Compound, Space group, Case, Theory, Remark, Result
C39H31NO4S, P1, -, r²SCAN+rVV10, -, EFG tensor eigenvalue Vzz for N -12.7 ×10²¹ V/m²; η of the EFG at N 0.08; N NQCC (absolute value) 6.27 MHz; frequency of the uppermost N NQR line 4.83 MHz; EFG tensor eigenvalue Vzz for S 4.53 ×10²¹ V/m²; η of the EFG at S 0.05
Mg3Cu8Ge, R3m, -, DFT (r2SCAN), -, incompressibility 110 GPa
KNa2CuH4, I-4, -, DFT (r2SCAN), -, density of states effective mass for electrons 1.3 m0; NC (300 K) 3.9e+19 cm^-3; energy of the next conduction band above the lowest one 1.40 eV; hole eff. mass 1.5 m0; DOS effective mass m*_DOS (holes) 2.8 m0; 300 K effective density of valence-band states NV 1.1e+20 cm^-3
PuSbCl6, R-3, -, r²SCAN+rVV10 shifted to the HSE06 gap, -, refractive index in the long-wavelength limit 1.95; high-frequency dielectric constant 3.82; index of refraction at 589 nm 2.01; double refraction at long wavelengths 0.017; optical birefringence at 589 nm 0.022; Abbe coefficient 25
AgP15, P-1, "P-site vacancy (VP), Wyckoff position 2i (0.37, 0.55, 0.63)", r²SCAN+rVV10 with HSE06 band edges, further charges may be stable, emission FWHM at 300 K for hole capture in charge state -1 0.23 eV
Li2Sn, Cmcm, -, DFT (r2SCAN), -, average Bader volume of Li 4.0 Å^3; average Bader volume of Sn 48.0 Å^3
GaGeSe3, P-31m, -, r²SCAN+rVV10, -, density of states effective mass for electrons 0.13 m0; NC (300 K) 1.1e+18 cm^-3; energy of the next conduction band above the lowest one 0.30 eV; hole eff. mass 1.0 m0; DOS effective mass m*_DOS (holes) 5.1 m0; 300 K effective density of valence-band states NV 2.9e+20 cm^-3
Hf2ZnGa, Amm2, -, DFT (r2SCAN), -, C11 221 GPa; C12 105 GPa; C13 69.9 GPa; C22 168 GPa; C23 107 GPa; C33 209 GPa
Sr3Pd3Ga, C2/m, -, DFT (r2SCAN), -, calculated band gap 0.00 eV
CaRh6SiAs3, P-6m2, -, DFT (r2SCAN), -, position of the reflectivity dip 570 nm; R at the reflectance dip 50 %
wurtzite indium phosphide, P63mc, "antisite In on the P sublattice (InP), at the defect's most favorable μ limit", r²SCAN+rVV10 with HSE06 band edges, -, defect formation energy at mid-gap 2.25 eV
Ca4Pd3Au, Pmm2, -, DFT (r2SCAN), -, ħω_p 3.74 eV; root-mean-square Fermi velocity 6.08 ×10⁵ m/s; product of electrical resistivity ρ and carrier mean free path λ 22.8 ×10⁻¹⁶ Ω m²; minimum unscreened plasma frequency 3.35 eV; maximum plasma frequency 4.39 eV; product of bulk resistivity and mean free path (ρ0λ) along the optimal axis 18.7 ×10⁻¹⁶ Ω m²